Calculated properties

r2SCAN predicts that ZnCuMg [#74] has a volume of the conventional unit cell (12 atoms) of 178.0 Å³.
PBE gives SnNiLaH2 [#194] a volume of the conventional unit cell (10 atoms) of 149.3 Å³.
r2SCAN gives rock-salt SnTe [Fm-3m] a volume of the conventional unit cell of 259.0 Å³, a number of atoms in the cell of 8 and a volume per atom of 32.38 Å³.
SevenNet-0 (machine-learned potential) predicts that In4Al3GaO12 [P-1] has a volume of the conventional unit cell (20 atoms) of 207.6 Å³.
SevenNet-l3i5 (machine-learned potential) predicts that MgHgSeTe [#25] has a volume of the conventional unit cell of 129.1 Å³ and a number of formula units Z of 1.
r2SCAN+D4 gives PtTe [#166] a volume of the conventional unit cell (hexagonal axes, Z = 6) of 276.4 Å³.
HSE06 gives La6As2PSb3 [#12] a volume of the conventional unit cell (24 atoms) of 761.8 Å³.
PBEsol gives Ru3CoW [#8] a volume of the conventional unit cell of 132.0 Å³ and a number of atoms in the cell of 10.
WC gives TiHf2SiC4 [#156] a volume of the conventional unit cell of 109.6 Å³ and a number of atoms in the cell of 8.
LAK gives Hg5MgSe6 [#155] a volume of the conventional unit cell (hexagonal axes) of 1112 Å³, a number of atoms in the cell of 36 and a volume per atom of 30.88 Å³.
r2SCAN+U gives MgCeTlCl6 [#163] a volume of the conventional unit cell (Z = 2) of 568.4 Å³.
PET-OMat-S (machine-learned potential) predicts that TiMo6Ga [Amm2] has a volume of the conventional unit cell of 251.6 Å³ and a number of atoms in the cell of 16.
r2SCAN predicts that Fe2BaS4 [#66] has a volume of the conventional unit cell (28 atoms) of 696.9 Å³.
r2SCAN+rVV10 predicts that MoV2Te6 [#12] has a volume of the conventional unit cell of 462.4 Å³ and a number of formula units Z of 2.
PBEsol predicts that Zn [#225] has a volume of the conventional unit cell (4 atoms) of 55.88 Å³.
r2SCAN gives Al2NbTi [#119] a volume of the conventional unit cell (Z = 2) of 131.6 Å³.
r2SCAN predicts that Zn5S4Se [#82] has a volume of the conventional unit cell of 402.7 Å³, a number of formula units Z of 2 and a volume per atom of 20.13 Å³.
PBEsol predicts that Ag8SF6 [R-3] has a volume of the conventional unit cell (hexagonal axes) of 698.2 Å³ and a number of formula units Z of 3.
r2SCAN+rVV10 predicts that Ge2TeS [#160] has a volume of the conventional unit cell (hexagonal axes) of 285.2 Å³ and a number of formula units Z of 3.
LAK predicts that Sr(NO3)2 [Pa-3] has a volume of the conventional unit cell of 465.1 Å³ and a number of formula units Z of 4.
rVV10 gives ZrHfSe2Te2 [P2/m] a volume of the conventional unit cell of 173.3 Å³ and a number of atoms in the cell of 6.
BEEF-vdW predicts that MoV [#221] has a volume of the conventional unit cell (2 atoms) of 29.09 Å³.
r2SCAN gives Sr2NaAsO4 [#31] a volume of the conventional unit cell (16 atoms) of 250.7 Å³.
r2SCAN gives Zn3Mn2V5 [#191] a volume of the conventional unit cell of 141.9 Å³ and a number of formula units Z of 1.